1. BaHfSi₃O₉ [P6̄c2], Vac_Si: r²SCAN with HSE06 band edges charge-state transition level (1-/2-) referenced to the VBM 3.00 eV, charge-state transition level (1-/2-) under the CBM 3.48 eV, charge-state transition level (3-/4-) referenced to the VBM 4.23 eV, charge-state transition level (3-/4-) under the CBM 2.25 eV
2. 4H-SiC, Ca<sub>C</sub>, 2b position, fractional coordinates 1/3, 2/3, 0.44: DFT-HSE06 charge-state transition level (4+/3+) referenced to the VBM 0.45 eV, charge-state transition level (4+/3+) under the CBM 2.69 eV, charge-state transition level (3+/2+) referenced to the VBM 1.00 eV, charge-state transition level (3+/2+) under the CBM 2.14 eV, charge-state transition level (0/2-) referenced to the VBM 2.79 eV, charge-state transition level (0/2-) under the CBM 0.35 eV
3. ordered Mg<sub>0.8</sub>Cd<sub>0.2</sub>S [I-4m2], V<sub>S</sub>, 4f position, fractional coordinates 0, 0.5, 0.05: r²SCAN with HSE06 band edges charge-state transition level (2+/0) referenced to the VBM 1.63 eV, charge-state transition level (2+/0) under the CBM 2.10 eV, charge-state transition level (0/1-) referenced to the VBM 3.72 eV, charge-state transition level (0/1-) under the CBM 0.01 eV
4. SnCaSr [Pnma], V<sub>Sr</sub>: DFT-HSE06 charge-state transition level (0/1-) referenced to the VBM 0.01 eV, charge-state transition level (0/1-) under the CBM 0.66 eV, charge-state transition level (1-/2-) referenced to the VBM 0.05 eV, charge-state transition level (1-/2-) under the CBM 0.62 eV
5. Sr2InNbO6 [P21/c], interstitial H: DFT-HSE06 charge-state transition level (1+/1-) referenced to the VBM 4.27 eV, charge-state transition level (1+/1-) under the CBM 1.01 eV
6. Mg<sub>5</sub>B<sub>3</sub>O<sub>9</sub>F [Pnma], N<sub>O</sub>, 8d site (0.05, 0.55, 0.74): r²SCAN with HSE06 band edges charge-state transition level (0/1-) referenced to the VBM 2.99 eV, charge-state transition level (0/1-) under the CBM 4.28 eV
7. Ga<sub>7</sub>BN<sub>8</sub> [Cm], V<sub>B</sub>: r²SCAN with HSE06 band edges charge-state transition level (2-/3-) referenced to the VBM 2.11 eV, charge-state transition level (2-/3-) under the CBM 1.28 eV
8. ordered In<sub>0.75</sub>Ga<sub>0.25</sub>P [P-43m], Sn<sub>In</sub>: r²SCAN with HSE06 band edges charge-state transition level (1+/0) referenced to the VBM 1.56 eV, charge-state transition level (1+/0) under the CBM 0.01 eV
9. SrWON2 [P1], C on N's site, site 1a at 1.0 0.03 0.5: DD-RSH-CAM charge-state transition level (0/1-) referenced to the VBM 0.80 eV, charge-state transition level (0/1-) under the CBM 0.72 eV
10. MoS<sub>2</sub> [P6<sub>3</sub>/mmc], Ni<sub>Mo</sub>: r²SCAN+rVV10 with HSE06 band edges (remark: The perfect crystal gains by a distortion that a defect or a carrier set off in another calculation, so it is probably unstable at 0 K, and these numbers are for the undistorted form) charge-state transition level (1+/0) referenced to the VBM 0.27 eV, charge-state transition level (1+/0) under the CBM 1.47 eV, charge-state transition level (0/1-) referenced to the VBM 0.95 eV, charge-state transition level (0/1-) under the CBM 0.79 eV, charge-state transition level (1-/2-) referenced to the VBM 1.64 eV, charge-state transition level (1-/2-) under the CBM 0.11 eV
11. GaY<sub>3</sub>S<sub>6</sub> [Cmc2<sub>1</sub>], Ga<sub>Y</sub>, Wyckoff position 8b at (0.18, 0.4, 0.09): r²SCAN with HSE06 band edges charge-state transition level (2+/0) referenced to the VBM 1.12 eV, charge-state transition level (2+/0) under the CBM 1.98 eV, charge-state transition level (0/1-) referenced to the VBM 2.27 eV, charge-state transition level (0/1-) under the CBM 0.83 eV, charge-state transition level (1-/2-) referenced to the VBM 2.34 eV, charge-state transition level (1-/2-) under the CBM 0.75 eV
12. MgZn3Se4 [I-42m], Se on Zn's site, site 2b at 0 0 0.5: DFT-HSE06 charge-state transition level (1-/2-) referenced to the VBM 2.02 eV, charge-state transition level (1-/2-) under the CBM 0.66 eV